Calculated properties

When Mg2Ti2WN5 (P63/mmc) is calculated with r²SCAN, the net magnetic moment is 0.00 μB per formula unit.